Computed values

K2CdGeSe4 in I-4 was studied in r²SCAN+rVV10 shifted to the HSE06 gap, where its long-wavelength refractive index equals 2.27, its optical permittivity ε_opt equals 5.17, its refractive index n (λ = 589 nm) equals 2.45, its birefringence Δn at long wavelengths equals 0.170, its birefringence value (Δn) at λ = 589 nm equals 0.167 and its direct absorption onset at α = 1 μm⁻¹ equals 2.60 eV.

Ag2 Cl1 F2 in Fddd was studied in r²SCAN shifted to the HSE06 gap, where its long-wavelength refractive index equals 3.31, its optical permittivity ε_opt equals 11.0, its birefringence Δn at long wavelengths equals 2.463, its birefringence value (Δn) at λ = 589 nm equals 0.495 and its direct absorption onset at α = 1 μm⁻¹ equals 0.96 eV.

Within r²SCAN+rVV10 shifted to the HSE06 gap, C14H9NOS in P21 is found to have a long-wavelength refractive index of 1.88, an optical permittivity ε_opt of 3.52, a refractive index n (λ = 589 nm) of 1.95, a birefringence Δn at long wavelengths of 0.457, a birefringence value (Δn) at λ = 589 nm of 0.537 and an Abbe number of 14.

Within r²SCAN+rVV10 shifted to the HSE06 gap, Cl2 H1 Np1 in P63/mmc is found to have a long-wavelength refractive index of 1.97, an optical permittivity ε_opt of 3.89, a refractive index n (λ = 589 nm) of 2.02, a birefringence Δn at long wavelengths of 0.141, a birefringence value (Δn) at λ = 589 nm of 0.168 and an Abbe number of 24.

Within r²SCAN+rVV10 shifted to the HSE06 gap, As1 O4 Sb1 in P21/m is found to have a long-wavelength refractive index of 1.96, an optical permittivity ε_opt of 3.83, a refractive index n (λ = 589 nm) of 2.01, a birefringence Δn at long wavelengths of 0.160, a birefringence value (Δn) at λ = 589 nm of 0.184 and an Abbe number of 27.

Ag1 F6 Li2 Zn1 in P1 was studied in r²SCAN shifted to the HSE06 gap, where its long-wavelength refractive index equals 1.61, its optical permittivity ε_opt equals 2.59, its refractive index n (λ = 589 nm) equals 1.66, its birefringence Δn at long wavelengths equals 0.174, its birefringence value (Δn) at λ = 589 nm equals 0.226 and its Abbe number equals 10.